Computed values

Crystal	Space group	Method	Result
In4AsP3	P-43m	GFN1-xTB (tight binding)	unit-cell volume 215.4 Å³; number of atoms in the cell 8
RbAuThSe3	Cmcm	r2SCAN+rVV10	unit-cell volume 695.8 Å³; number of atoms in the cell 24
V2O5	Pnma	HSE06 hybrid DFT	unit-cell volume 427.3 Å³; number of formula units Z 4
intermetallic Ni10Cu3Al7	R-3m, #166	GGA-PBE	unit-cell volume (hexagonal axes) 711.0 Å³; number of formula units Z 3; volume per atom 11.85 Å³
rutile-type NiF2	-	PET-OMat-S (machine-learned potential)	unit-cell volume 69.05 Å³; number of atoms in the cell 6
MgZn3Se4	P3m1	r2SCAN+D4	unit-cell volume (8 atoms) 186.9 Å³
cesium tin phosphide (Cs5SnP3)	P2_1/c, #14	r2SCAN+rVV10	unit-cell volume 1336 Å³; number of atoms in the cell 36; volume per atom 37.11 Å³
TiPd2Cu	I4/mmm	vdW-DF3-opt2	unit-cell volume 112.5 Å³; number of atoms in the cell 8
SnPb4SeTe4	C2/m, #12	SG4	unit-cell volume 631.4 Å³; number of atoms in the cell 20
ordered Hg0.2Zn0.4Cd0.4S0.2Te0.8	C2, #5	GGA-PBEsol	unit-cell volume (20 atoms) 588.9 Å³
GaAlSb2	Cm	PET-OMAD-S (machine-learned potential)	unit-cell volume 230.6 Å³; number of formula units Z 2; volume per atom 28.83 Å³
intermetallic PdCuNiSn2	P3m1, #156	optB86b-vdW	unit-cell volume (Z = 1) 87.21 Å³
NaFe(TeO3)(OH)2	Ima2	r2SCAN+U	unit-cell volume 492.4 Å³; number of formula units Z 4
intermetallic W2IrRh3Al2	I4mm, #107	r2SCAN meta-GGA	unit-cell volume 223.3 Å³; number of formula units Z 2; volume per atom 13.95 Å³
intermetallic W3Ag	Cmmm, #65	r2SCAN meta-GGA	unit-cell volume (Z = 2) 129.4 Å³
osmium fluoride (OsF6)	P-31m, #162	rev-vdW-DF2	unit-cell volume (Z = 1) 96.83 Å³
U5CN3	P3m1, #156	r2SCAN meta-GGA	unit-cell volume (9 atoms) 137.0 Å³
intermetallic Ru2RhPt	P4mm, #99	GGA-PBEsol	unit-cell volume (4 atoms) 55.10 Å³; volume per atom 13.77 Å³
SiO2	I-4m2	r2SCAN meta-GGA	unit-cell volume (Z = 8) 381.6 Å³
zirconium niobium carbide (ZrNb3C4)	R-3m, #166	SevenNet-l3i5 (machine-learned potential)	unit-cell volume (hexagonal axes, Z = 3) 283.8 Å³
PrN	Fm-3m	MACE-MPA-0 (machine-learned potential)	unit-cell volume 141.5 Å³; number of formula units Z 4
rock-salt KBr	Fm-3m	HSE06+D3	unit-cell volume 272.6 Å³; number of atoms in the cell 8
Li2ZnSnS2Se2	C2, #5	GGA-PBEsol	unit-cell volume 356.7 Å³; number of formula units Z 2; volume per atom 22.30 Å³
aluminum vanadium oxide (AlVO4)	P-1, #2	r2SCAN meta-GGA	unit-cell volume 424.4 Å³; number of atoms in the cell 36
Zr4AlC2P	P-6m2	r2SCAN meta-GGA	unit-cell volume (Z = 1) 133.1 Å³; volume per atom 16.64 Å³
lithium barium phosphide (LiBaP)	P6_3/mmc, #194	HSE06 hybrid DFT	unit-cell volume (6 atoms) 152.4 Å³
Si6CSn5	Cm, #8	PET-OMat-S (machine-learned potential)	unit-cell volume 534.6 Å³; number of atoms in the cell 24
AgC2O2	C2/m	r2SCAN+rVV10	unit-cell volume 242.0 Å³; number of formula units Z 4
In2GeS	Pmn21	r2SCAN meta-GGA	unit-cell volume 223.6 Å³; number of formula units Z 2; volume per atom 27.95 Å³
Hg3ZnSe2S2	Pm	PET-MAD-S 1.6 (machine-learned potential)	unit-cell volume (8 atoms) 208.6 Å³; volume per atom 26.07 Å³
calcium ferrite-type SrSc2O4	-	r2SCAN meta-GGA	unit-cell volume (Z = 4) 348.9 Å³
NiAs-type PtSn	-	PET-OMAD-S (machine-learned potential)	unit-cell volume (Z = 2) 79.98 Å³; volume per atom 20.00 Å³